DFT results

- Mo2Ti3Mn (space group R-3m): r2SCAN volume of the unit cell (hexagonal axes) 273.4 Å³, number of atoms in the cell 18, volume per atom 15.19 Å³
- TaRu3 (space group P63/mmc): vdW-DF3-opt1 unit-cell volume 115.6 Å³, number of atoms in the cell 8, volume per atom 14.45 Å³
- triclinic CuGd15Si8O40 (space group P1, no. 1): r2SCAN unit cell volume (64 atoms) 821.1 Å³
- rhombohedral TiGa2CaO6 (space group R3, no. 146): r2SCAN cell volume (hexagonal axes, Z = 3) 320.2 Å³
- trigonal ordered Ge0.75Sn0.25 (space group P-3m1, no. 164): PET-MAD-S 1.6 (machine-learned potential) volume of the conventional unit cell (8 atoms) 208.9 Å³
- orthorhombic ScGe (space group Cmcm, no. 63): BEEF-vdW unit-cell volume 154.6 Å³, number of formula units Z 4
- orthorhombic CuSrBaSb2 (space group Cmc21, no. 36): r2SCAN unit-cell volume (Z = 4) 663.0 Å³
- tetragonal Cu2MoTi3 (space group P4/mmm, no. 123): SG4 volume of the unit cell 87.32 Å³, number of atoms in the cell 6
- Ra2LuSbO6 (space group Fm-3m): r2SCAN unit-cell volume (Z = 4) 604.8 Å³
- rhombohedral GaBe7FeB (space group R-3m, no. 166): PBEsol unit cell volume (hexagonal axes) 507.6 Å³, number of formula units Z 6, volume per atom 8.460 Å³
- tetragonal Bi2PdLa (space group P4/nmm, no. 129): PET-OMat-S (machine-learned potential) conventional cell volume 221.7 Å³, number of atoms in the cell 8, volume per atom 27.71 Å³
- orthorhombic AuZnRbS2 (space group Cmme, no. 67): vdW-DF-C09 unit cell volume 471.5 Å³, number of formula units Z 4
- orthorhombic CrOBr (space group Pmmn, no. 59): r²SCAN+U+rVV10 unit cell volume 104.4 Å³, number of formula units Z 2
- Y2TaPt9 (space group P4/mmm): r2SCAN unit-cell volume (12 atoms) 199.8 Å³, volume per atom 16.65 Å³
- rhombohedral CoSrF6 (space group R-3, no. 148): r²SCAN+U cell volume (hexagonal axes) 328.8 Å³, number of formula units Z 3
- rhombohedral ThBa2As2Se (space group R-3m, no. 166): r²SCAN+rVV10 conventional cell volume (hexagonal axes) 588.8 Å³, number of atoms in the cell 18, volume per atom 32.71 Å³
- orthorhombic W2S3Se (space group Imm2, no. 44): r2SCAN volume of the conventional unit cell 457.4 Å³, number of formula units Z 4, volume per atom 19.06 Å³
- trigonal Be6Cd2S5Te3 (space group P3m1, no. 156): PBEsol unit cell volume 312.2 Å³, number of formula units Z 1
- orthorhombic ordered Hf0.5Zr0.5Ni (space group Pmc21, no. 26): r2SCAN unit cell volume (8 atoms) 130.3 Å³
- rhombohedral TmKTe2 (space group R-3m, no. 166): r²SCAN+rVV10 volume of the conventional unit cell (hexagonal axes, Z = 3) 408.5 Å³, volume per atom 34.04 Å³
- trigonal Sn3SSe2 (space group P-3m1, no. 164): PBEsol unit cell volume (Z = 1) 152.1 Å³
- orthorhombic ordered Mg0.5Cd0.5Cu2O3 (space group Pmm2, no. 25): r2SCAN unit-cell volume (12 atoms) 129.2 Å³, volume per atom 10.77 Å³
- fluorite-type LaH2 (space group Fm-3m): r2SCAN unit cell volume 182.0 Å³, number of atoms in the cell 12, volume per atom 15.16 Å³
- rhombohedral Ti3MnSe6 (space group R-3, no. 148): r2SCAN unit cell volume (hexagonal axes, 30 atoms) 633.9 Å³
- tetragonal TaHfC2 (space group P4/mmm, no. 123): PBE unit cell volume 47.23 Å³, number of formula units Z 1
- cubic AlMnCrTi (space group F-43m, no. 216): MACE-MPA-0 (machine-learned potential) unit cell volume (Z = 4) 216.7 Å³, volume per atom 13.54 Å³
- orthorhombic AlBSb2 (space group Pmn21, no. 31): PBEsol conventional cell volume 184.5 Å³, number of formula units Z 2
- monoclinic ZnAg2SiSe2S2 (space group C2, no. 5): r2SCAN unit cell volume (16 atoms) 357.7 Å³, volume per atom 22.36 Å³
- tetragonal CoPuSb2 (space group P4/nmm, no. 129): r2SCAN unit cell volume (Z = 2) 183.3 Å³
- Mn2IrCo2PdGa2 (space group Pmmm): PBEsol unit-cell volume 101.7 Å³, number of formula units Z 1, volume per atom 12.71 Å³
- tetragonal TiCu2O4 (space group I4/mmm, no. 139): r2SCAN volume of the unit cell 148.5 Å³, number of formula units Z 2
- Ta3Au (space group P4/mmm): r2SCAN volume of the unit cell (Z = 1) 70.97 Å³, volume per atom 17.74 Å³